First-principles data

- Ca2HgI4 [R-3m], Ag substituting for Hg, 1 in 4: rVV10 mean distance from the doped site to its 6 nearest neighbours 3.335 Å, change in volume per atom 1.191 %
- 4H-SiC, (Hᵢ–C_Si) defect complex: HSE06 hybrid DFT net spin moment (charge +1) 0 μB, net spin moment (charge 0) 1 μB, net spin moment (charge -1) 0 μB
- Ni₂TbGe₂ [I4/mmm]: r2SCAN meta-GGA bulk modulus 131 GPa
- In₃Sc₃BN₇ [R3m]: r2SCAN meta-GGA computed smallest direct gap 1.034 eV
- ZnCdS₂ [Cm]: r2SCAN meta-GGA mean phonon frequency (Cd) 101 cm-1, mean phonon frequency (Zn) 145 cm-1, mean phonon frequency (S) 260 cm-1
- Sn₂Zn₃PtPd [P6₃/mmc]: r2SCAN meta-GGA nearest neighbours (Pt–Zn) 2.50 Å, nearest neighbours (Zn–Zn) 2.54 Å, nearest neighbours (Pd–Zn) 2.63 Å, nearest neighbours (Pd–Sn) 2.75 Å
- PtS₂ [R3̄m], N_S: r2SCAN+rVV10 with HSE06 band edges unpaired electrons (charge 0) 1, unpaired electrons (charge -1) 0.00
- NiZnMg₁₄O₁₆ [P4/mmm]: r2SCAN+U field gradient Vzz (Zn) -0.35 ×10²¹ V/m², field gradient's asymmetry (Zn) 0.00, quadrupole coupling size (Zn) 1.03 MHz, highest NQR line (Zn) 0.309 MHz, field gradient Vzz (Ni) 0.29 ×10²¹ V/m², field gradient's asymmetry (Ni) 0.00
- Gd₂SiO₄Te [Pbcm], 300 K: r2SCAN meta-GGA lattice thermal conductivity (a) 2.4 W/(m K), lattice thermal conductivity (b) 3.3 W/(m K), lattice thermal conductivity (c) 2.0 W/(m K)
- AuPd₃Sr₂Si₄ [P4̄m2]: r2SCAN meta-GGA plasma frequency 4.76 eV, rms Fermi velocity 5.71 ×10⁵ m/s, resistivity times mean free path 13.6 ×10⁻¹⁶ Ω m², lowest plasma frequency 4.65 eV, highest plasma frequency 4.82 eV, resistivity times mean free path along best axis 12.7 ×10⁻¹⁶ Ω m²
- Mo₅W₅Ta₂ [C2/m]: r2SCAN meta-GGA field gradient Vzz (Ta) 4.06 ×10²¹ V/m², field gradient's asymmetry (Ta) 0.94, quadrupole coupling size (Ta) 311 MHz, highest NQR line (Ta) 60.2 MHz
- IrSr [Cmcm]: r2SCAN meta-GGA interband ε2 (3 eV) 12, interband ε2 (5 eV) 6.0